First-principles data

Task: estimate the r²SCAN+U result for Lu3U2O10 in C2/m.
Answer: electrons per atom (filled shells, Lu 5d) 1.1, band centre from the valence band top (filled shells, Lu 5d) -4.28 eV, electrons per atom (filled shells, Lu 4f) 14, band centre from the valence band top (filled shells, Lu 4f) -3.12 eV, electrons per atom (filled shells, U 6d) 1.5 and band centre from the valence band top (filled shells, U 6d) -5.07 eV

Task: estimate the DFT-r2SCAN result for SrCa8Ir2 in C2/m.
Answer: volume 35 Å³/atom